DFT results

Calculations on LaY2H6 in Immm with derived from the RPA on formation and cohesion (on r²SCAN's orbitals) yield a random-phase approximation (RPA) formation energy E_f normalized per H atom of -1.07 eV.